When a dilute Ru impurity in hexagonal SmRhSn (P6̄2m, #189) is calculated with r²SCAN (remark: it replaces Rh; with a chemical potential of -1.03 eV for the replaced atom), the solution energy relative to the elemental solute is -0.03 eV.

We ran r²SCAN on a dilute Ge solute in Zr2Cu (I4/mmm) (remark: it replaces Cu; with a chemical potential of -0.38 eV for the replaced atom) and found that its solution energy relative to the elemental solute is -1.35 eV.

When a dilute Ba solute in NiBi3 (Pnma) is calculated with r2SCAN+rVV10 (remark: it replaces Bi; with a chemical potential of 0.0 eV for the replaced atom), the solution energy relative to the elemental solute is -2.09 eV.

When a dilute Cu impurity in orthorhombic CrNiP (Pnma, #62) is calculated with r²SCAN (remark: it replaces Cr; with a chemical potential of -0.87 eV for the replaced atom), the solution energy relative to the elemental solute is 0.12 eV.